DFT results

formula & space group & functional & electron band mass [m0] \\
\hline
LiScRhSb & F-43m & HISS & 0.39 \\